Simulation summary

[r²SCAN] Ca₂ZnIn in P4/mmm, tetragonal: D(EF) = 0.51 per eV per atom